Simulation summary

Formula	Space group	Method	Remark	Pugh ratio (K/G)	Compressional wave velocity [km/s]	Transverse speed of sound [km/s]	vm [km/s]	Debye temperature [K]	Minimum lattice thermal conductivity [W/(m·K)]
MnH2C6O4S	C2/c	r2SCAN+rVV10	-	2.43	4.08	2.10	2.35	305	0.87
MgHfIrPd	#216	r²SCAN	metallic, and in good metals electrons carry most of the heat	4.09	4.21	1.81	2.04	239	0.67
Ba3Bi2O	#55	r2SCAN+rVV10	-	1.68	2.95	1.70	1.89	172	0.33
RbBa2(N3)5	P2/c	r²SCAN	-	2.41	3.94	2.04	2.28	269	0.70
weberite-type Ho3TaO7	-	r²SCAN	-	1.72	5.53	3.17	3.52	445	1.2
AgMn7O12	#204	r2SCAN+U	metallic, and in good metals electrons carry most of the heat	2.71	7.29	3.62	4.07	564	1.8
B1 rubidium hydride	-	r2SCAN+rVV10	-	1.43	3.01	1.81	2.00	201	0.42
green phase Er-211	-	r²SCAN	-	1.84	5.33	2.99	3.33	418	1.1
Ca3SnH2	Cmcm	r²SCAN	-	1.40	4.98	3.01	3.33	354	0.78
La5Pd6	#65	r²SCAN	metallic, and in good metals electrons carry most of the heat	4.25	3.45	1.46	1.65	169	0.42
Y2HfAl9	#123	r²SCAN	metallic, and in good metals electrons carry most of the heat	1.28	6.39	3.95	4.36	492	1.1
CaFeRhGe2	#119	r²SCAN	metallic, and in good metals electrons carry most of the heat	1.98	5.07	2.79	3.11	356	0.88
B2 VRu	-	r²SCAN	metallic, and in good metals electrons carry most of the heat	2.51	6.39	3.26	3.65	457	1.3
Ca4MgAl3	#57	r²SCAN	metallic, and in good metals electrons carry most of the heat	1.40	6.02	3.64	4.03	398	0.82
TaMnNi4	#216	r²SCAN	metallic, and in good metals electrons carry most of the heat	1.78	5.93	3.36	3.74	485	1.3
manganese orthoarsenate	#14	r2SCAN+U	-	2.51	5.32	2.71	3.04	384	1.1
Hf2FeSb	#11	r²SCAN	metallic, and in good metals electrons carry most of the heat	2.07	4.18	2.27	2.53	279	0.66
Na2GeTeO6	P-31c	r²SCAN	-	1.92	5.80	3.22	3.59	467	1.3
NaTl2MoF6	#225	r2SCAN+U	-	2.20	3.47	1.85	2.06	244	0.63
LaYC4	C2/m	r²SCAN	metallic, and in good metals electrons carry most of the heat	2.49	5.74	2.94	3.29	394	1.0
Sr2CaO3	#164	r²SCAN	-	1.55	6.39	3.76	4.17	492	1.2
HfZrIrCu	#216	r²SCAN	metallic, and in good metals electrons carry most of the heat	4.02	4.27	1.85	2.09	240	0.66
Hf2FeIr9	#123	r²SCAN	metallic, and in good metals electrons carry most of the heat	1.88	5.09	2.84	3.16	383	0.99
Zr5Al	#65	r²SCAN	metallic, and in good metals electrons carry most of the heat	2.62	4.90	2.47	2.77	295	0.70
Sc2HfZrN4	P2/m	r²SCAN	metallic, and in good metals electrons carry most of the heat	1.34	8.02	4.91	5.42	713	1.9
C24H18CuN2O8	#2	r2SCAN+rVV10	-	2.52	4.23	2.16	2.42	331	1.0
AgCd2AlSe4	I-42m	r2SCAN+rVV10	-	3.65	3.84	1.72	1.94	194	0.46
CaLaMg	P4/nmm	r²SCAN	metallic, and in good metals electrons carry most of the heat	1.46	3.81	2.28	2.52	231	0.44
Ni2VTeSe2	#11	r2SCAN+rVV10	metallic, and in good metals electrons carry most of the heat	1.63	3.05	1.77	1.97	215	0.50
Cd4Be3Si3O12Se	#218	r²SCAN	-	2.79	6.36	3.13	3.52	441	1.2
Hf4IrCu	#123	r²SCAN	metallic, and in good metals electrons carry most of the heat	2.35	4.00	2.08	2.33	262	0.65
AgCoTeO6	#9	r2SCAN+U	-	2.22	5.46	2.90	3.24	426	1.2